Computed values

Within r2SCAN, the lanthanum iridium oxide La6IrO12 in R-3 (remark: the magnetic order is undecided) is found to have a magnetic moment per formula unit of 3.00 μB. the copper nickel oxide Cu4NiO5 in C2/c was studied in r2SCAN+U, where its magnetic moment per formula unit equals 0.00 μB. the palladium gold mercury antimonide Pd4Au2Hg2Sb in Cmmm was studied in r2SCAN, where its magnetic moment per formula unit equals 0.00 μB. Within r2SCAN, Mg2HgCdZn2As4 in I41cd is found to have a magnetic moment per formula unit of 0.00 μB. CuAl3Sb2Te2 in P-4m2 was studied in r2SCAN, where its magnetic moment per formula unit equals 0.00 μB. Within LDA, the yttrium chromium oxide Y3Cr5O12 in Ia-3d (remark: another spin order may be lower) is found to have a magnetic moment per formula unit of 15.0 μB. the indium chloride InCl2 in Pnna was studied in r2SCANh, where its magnetic moment per formula unit equals 0.00 μB. Within HSE06, the gadolinium yttrium oxide Gd3YO6 in R-3 is found to have a magnetic moment per formula unit of 0.00 μB. beta-quartz-type FePO4 was studied in r2SCAN, where its magnetic moment per formula unit equals 0.00 μB. Within SCAN, VO2(R) is found to have a magnetic moment per formula unit of 1.00 μB. RbFeIO6 in P312 was studied in r2SCAN (remark: the magnetic order is undecided), where its magnetic moment per formula unit equals 2.00 μB. the La-Ni-Au compound La2Ni15Au2 in R-3m was studied in r2SCAN, where its magnetic moment per formula unit equals 7.00 μB. the Mn-Ni-Bi compound Mn7Ni2Bi8 in P-3m1 was studied in r2SCAN+rVV10, where its magnetic moment per formula unit equals 26.22 μB. Within r2SCAN, the iron sulfide FeS in I-4m2 (remark: doubtful: it relaxed to a cell whose proportions differ from the given one's by over 8%) is found to have a magnetic moment per formula unit of 0.00 μB. V3O4 in Fd-3m was studied in r2SCAN (remark: not the ground state), where its magnetic moment per formula unit equals 3.00 μB. Within r2SCAN+rVV10, the scandium nickel carbide ScNiC in P42/mmc is found to have a magnetic moment per formula unit of 0.00 μB. Fe2Ni2Al in R-3m was studied in PBEsol (remark: another spin order may be lower), where its magnetic moment per formula unit equals 5.57 μB. Er2CoSbI2 in P3m1 was studied in r2SCAN+rVV10 (remark: 4f moments left out), where its magnetic moment per formula unit equals 0.00 μB. MoTe3O12 in P21 was studied in r2SCAN+rVV10, where its magnetic moment per formula unit equals 0.00 μB. Within r2SCAN+rVV10, Ag16Hg8Sn7WSe8S24 in Cm (remark: the magnetic order is undecided) is found to have a magnetic moment per formula unit of 0.49 μB. (HXe)(CN) in R3m was studied in r2SCAN+rVV10, where its magnetic moment per formula unit equals 0.00 μB. BaLaFeRuO6 in I-4 was studied in r2SCAN (remark: another spin order may be lower), where its magnetic moment per formula unit equals 7.0 μB. Within r2SCAN+rVV10, the lead europium iodide Pb3EuI8 in R-3m is found to have a magnetic moment per formula unit of 7.00 μB. NaAlSe2 in I-42d was studied in r2SCAN, where its magnetic moment per formula unit equals 0.00 μB.